| Formula | Symmetry | Functional | Nearest neighbours (Y–Fe) [Å] | Nearest neighbours (Y–Sn) [Å] |
|---|---|---|---|---|
| Y6FeSn2 | P-62m, hexagonal | r2SCAN | 2.93 | 3.18 |